{"formula": "Ca₄Nb₂O₉", "sg": "P2₁/c, No. 14", "case": "La_Ca center, site 4e at 0.29 0.5 0.77", "xc": "r2SCAN with HSE06 band edges", "remark": "further charges may be stable", "0–0 transition energy for hole capture starting from charge state 0 [eV]": 4.32, "reorganization energy for hole capture by the q = 0 defect [eV]": 0.84, "average vibrational quantum for hole capture by a center of charge 0 [meV]": 80, "lower limit of the Huang-Rhys parameter for hole capture at q = 0": 10.6, "classical barrier for nonradiative hole capture in charge state 0 [eV]": 3.59, "peak emission energy E_em for hole capture at charge 0 (if radiative) [eV]": 3.48}
{"formula": "BaAgSF", "sg": "P4/nmm, No. 129", "case": "S_F center", "xc": "r2SCAN with HSE06 band edges", "remark": "further charges may be stable", "ZPL position for electron capture by a center of charge 0 [eV]": 1.77, "reorganisation energy λ for electron capture by a centre of charge 0 [eV]": 0.45, "⟨ħω⟩ (e⁻ capture, initial q = 0) [meV]": 25, "lower bound on the electron–phonon coupling strength (Huang–Rhys S) for electron capture at defect charge 0": 17.7, "classical barrier for nonradiative electron capture in the 0 charge state [eV]": 0.98, "emission peak energy for radiative electron capture in charge state 0 [eV]": 1.32}